With DFT-PBEsol, we obtain for CePtNi3Pd (Imma, orthorhombic) an average volume per atom of 15.0 A^3/atom.
With HISS, we obtain for D022 ZrAl3 (I4/mmm, tetragonal) an average volume per atom of 17.4 A^3/atom.